Simulation summary

hexagonal Nb₂Ni₃Al [#194] | BEEF-vdW | unit cell volume (12 atoms): 164.1 Å³
trigonal NiZnGa₂ [#164] | PET-OMat-S (machine-learned potential) | unit cell volume: 66.29 Å³ | number of atoms in the cell: 4